Simulation summary

Q: What does r2SCAN+rVV10 give for the (10-1) surface of CsRbCu4F12 (P21)?
A: The surface energy per unit area is 0.53 J/m^2.

Task: estimate the DFT-r2SCAN result for a B1 C1 P1 Si1(01-12) slab (No. 156) (remark: may be polar).
Answer: surface energy per unit area 2.36 J/m^2

Q: What does DFT-r2SCAN give for the (321) surface of NaSbF6 (sodium hexafluoroantimonate) (No. 206)?
A: The surface energy per unit area is 0.21 J/m^2.

Task: estimate the DFT-r2SCAN result for a Hf2 O2 Pb1(102) slab (No. 139).
Answer: surface energy per unit area 1.05 J/m^2

Task: estimate the r2SCAN+U+rVV10 result for a Ca2 Fe7 O11(10-2) slab (No. 12).
Answer: surface energy per unit area 1.33 J/m^2

Task: estimate the DFT-PBEsol result for a t-lanthanum niobate(101) slab (9.7 Å thick).
Answer: surface energy per unit area 0.95 J/m^2

Task: estimate the DFT-r2SCAN result for a post-titanite CaGe2O5(201) slab (outermost layer O, subsurface CaGe2O2).
Answer: surface energy per unit area 1.09 J/m^2

Q: What does DFT-r2SCAN give for an Al3 Pd2 Sm1(11-20) slab (No. 191)?
A: The surface energy per unit area is 1.58 J/m^2.

Q: What does r2SCAN+rVV10 give for an orthorhombic silver indium sulfide(210) slab?
A: The surface energy per unit area is 0.58 J/m^2.

Task: estimate the DFT-r2SCAN result for the (102) surface of LaCuOSe (P4/nmm).
Answer: surface energy per unit area 0.60 J/m^2

Q: What does DFT-r2SCAN give for the (201) surface of BaPt2S3 (P41212) (remark: may be polar)?
A: The surface energy per unit area is 0.91 J/m^2.

Task: estimate the DFT (LDA) result for a Hf3 Ni2 Si3(010) slab (No. 63) (non-spin-polarized).
Answer: surface energy per unit area 2.32 J/m^2

Q: What does DFT-r2SCAN give for a Co4 Ni3(001) slab (No. 71) (outermost layer half a plane of Ni, subsurface Co, Ni, Co and Co)?
A: The surface energy per unit area is 2.66 J/m^2.

Task: estimate the r2SCAN+rVV10 result for a Rh3 Te2(110) slab (No. 63).
Answer: surface energy per unit area 0.96 J/m^2

Task: estimate the DFT-r2SCAN result for an Ir16 O48 Sr7 Zn1(11-1) slab (No. 8) (remark: may be polar).
Answer: surface energy per unit area 0.83 J/m^2

Q: What does DFT-r2SCAN give for a C1 Ho4 Se3(010) slab (No. 65)?
A: The surface energy per unit area is 0.73 J/m^2.

Task: estimate the DFT-r2SCAN result for an As9 Ga6 Li1(111) slab (No. 216).
Answer: surface energy per unit area 0.53 J/m^2

Q: What does DFT-r2SCAN give for a Rb4KBaMg8Ga8(NO)F48·2H2O(-111) slab (No. 1)?
A: The surface energy per unit area is 0.49 J/m^2.

Task: estimate the DFT-r2SCAN result for the (110) surface of YB6 (yttrium hexaboride) (No. 221).
Answer: surface energy per unit area 1.65 J/m^2

Q: What does DFT-r2SCAN give for a Fe2 Ni5(31-2) slab (No. 15)?
A: The surface energy per unit area is 2.26 J/m^2.

Q: What does DFT-r2SCAN give for an ordered Hg0.25Cd0.75Sb0.75As0.5P0.75(001) slab (No. 4)?
A: The surface energy per unit area is 0.37 J/m^2.

Task: estimate the DFT-r2SCAN result for a Heusler ScPd2Al(111) slab (outermost layer half a plane of Al, subsurface Pd).
Answer: surface energy per unit area 1.73 J/m^2

Q: What does DFT-PBEsol give for a Ca1 Fe1 Mn1 Si2(100) slab (No. 119) (7.7 Å thick)?
A: The surface energy per unit area is 1.89 J/m^2.

Q: What does DFT-r2SCAN give for a pyrochlore lanthanum hafnate(110) slab (No. 227)?
A: The surface energy per unit area is 1.42 J/m^2.

Q: What does DFT-r2SCAN give for a C6 U1 Zr5(10-1) slab (No. 12)?
A: The surface energy per unit area is 1.65 J/m^2.

Task: estimate the DFT-r2SCAN result for a Cr2 O6 W1(11-20) slab (No. 162).
Answer: surface energy per unit area 1.61 J/m^2

Task: estimate the DFT-r2SCAN result for a Be1 C1 Ti1(10-13) slab (No. 194).
Answer: surface energy per unit area 2.94 J/m^2

Task: estimate the DFT-r2SCAN result for the (10-11) surface of LaPd2Ga3 (P6/mmm) (ending in half a plane of Ga over Pd).
Answer: surface energy per unit area 1.29 J/m^2

Q: What does DFT-r2SCAN give for the (100) surface of zinc-blende GeC (F-43m) (remark: may be polar)?
A: The surface energy per unit area is 2.23 J/m^2.

Q: What does DFT-HSE06 give for an In1 Pt2 Sb1 Sr1(010) slab (No. 11) (4.5 Å thick) (remark: doubtful: it includes the strain energy of another functional's geometry)?
A: The surface energy per unit area is 0.70 J/m^2.

Task: estimate the DFT-r2SCAN result for the (001) surface of Sr2O2(O2) (C2/m) (remark: perhaps lowered by a distortion).
Answer: surface energy per unit area 0.11 J/m^2

Q: What does DFT-r2SCAN give for the (100) surface of urusovite (CuAlO(AsO4)) (outermost layer Cu, subsurface O)?
A: The surface energy per unit area is 0.91 J/m^2.